DFT results

[r²SCAN] Pt2Ga in Pmma: unit-cell volume = 358.1 Å³, number of atoms in the cell = 24
[r²SCAN+rVV10] Cs2MoOS3 in Pnma: unit-cell volume (Z = 4) = 847.8 Å³
[rSCAN] Pd2SrSi2 in #139: volume of the unit cell = 185.2 Å³, number of atoms in the cell = 10
[r²SCAN] Cu2LaSi2 in #139: volume of the unit cell (10 atoms) = 170.4 Å³
[r²SCAN] Nb3HfS6 in #148: unit cell volume (hexagonal axes) = 1283 Å³, number of atoms in the cell = 60
[r²SCAN] Au3Sr3Ba in #63: unit cell volume = 1048 Å³, number of formula units Z = 4
[MACE-MPA-0 (machine-learned potential)] GaCd2LiSe2S2 in #42: volume of the unit cell = 807.0 Å³, number of formula units Z = 4
[r²SCAN] Au3AlO6 in #12: conventional cell volume (Z = 2) = 244.9 Å³, volume per atom = 12.25 Å³
[r²SCAN] half-Heusler PdErSb: volume of the conventional unit cell (Z = 4) = 276.8 Å³
[PBE+D3(BJ)] NbZrHf2S8 in #164: volume of the conventional unit cell = 249.4 Å³, number of atoms in the cell = 12, volume per atom = 20.78 Å³
[r²SCAN+rVV10] NiNb3O8 in #8: unit cell volume = 311.3 Å³, number of atoms in the cell = 24, volume per atom = 12.97 Å³
[HSE06] Mg2SrP2O8 in #148: conventional cell volume (hexagonal axes, 39 atoms) = 445.7 Å³, volume per atom = 11.43 Å³
[r²SCAN+rVV10] NiKBr3 in #194: cell volume V = 273.6 Å³, number of formula units Z = 2
[SevenNet-0 (machine-learned potential)] MoNbTiN3 in #156: conventional cell volume = 61.78 Å³, number of atoms in the cell = 6, volume per atom = 10.30 Å³
[r²SCAN] SrSO4 in #14: unit cell volume (24 atoms) = 319.0 Å³, volume per atom = 13.29 Å³
[PBEsol] KZn2BS3Cl2 in R32: cell volume V (hexagonal axes) = 640.6 Å³, number of formula units Z = 3
[PBEsol] ZnMg3S3Se in #25: unit cell volume = 179.8 Å³, number of atoms in the cell = 8, volume per atom = 22.47 Å³
[optB88-vdW] PdMg5 in #123 (remark: doubtful: it relaxed to a cell whose proportions differ from the given one's by over 8%): cell volume = 120.3 Å³, number of atoms in the cell = 6, volume per atom = 20.05 Å³
[PBEsol] BaMgSiSn2 in #119: unit cell volume (Z = 2) = 277.1 Å³, volume per atom = 27.71 Å³
[EAM (force field)] CuAl3 in P21/m: cell volume V (8 atoms) = 124.2 Å³, volume per atom = 15.53 Å³
[PBEsol] WO3 in Pm-3m: unit cell volume = 55.19 Å³, number of atoms in the cell = 4
[r²SCAN] alpha-HC(NH2)2SnI3 in #38: unit-cell volume = 514.6 Å³, number of formula units Z = 2
[HSE06+D3] Cu6Ge2HI7 in #156: unit cell volume (16 atoms) = 400.3 Å³
[rev-vdW-DF2] PdHfGe2 in #123: unit-cell volume = 67.35 Å³, number of atoms in the cell = 4